Calculated properties

Calculations on PtCu2Sn8 [C2/m] with r2SCAN meta-GGA yield an ε<sub>2</sub>^inter(0.5 eV) of 90, an ε<sub>2</sub>^inter(0.75 eV) of 74, an ε<sub>2</sub>^inter(1 eV) of 65, an ε<sub>2</sub>^inter(1.25 eV) of 51, an ε<sub>2</sub>^inter(1.5 eV) of 44 and an ε<sub>2</sub>^inter(2 eV) of 27.
Calculations on YScMgAl [#216] with r2SCAN meta-GGA yield an ε<sub>2</sub>^inter(0.5 eV) of 1.9, an ε<sub>2</sub>^inter(0.75 eV) of 36, an ε<sub>2</sub>^inter(1 eV) of 23, an ε<sub>2</sub>^inter(1.25 eV) of 26, an ε<sub>2</sub>^inter(1.5 eV) of 28 and an ε<sub>2</sub>^inter(2 eV) of 23.